According to HSE06, Zn$_{2}$Ge (Fm-3m) has a lowest optical phonon frequency at Γ (imaginary shown as negative) of 131.6 cm⁻¹.